Computed values

Calculations on trigonal Ca24MnRu5O36 (P-3, #147) with DFT (r2SCAN) yield a conventional cell volume of 832.3 Å³ and a number of formula units Z of 1.
Calculations on tetragonal Lu2GaAl2N5 (I-4m2, #119) with TM yield a conventional cell volume of 258.5 Å³ and a number of atoms in the cell of 20.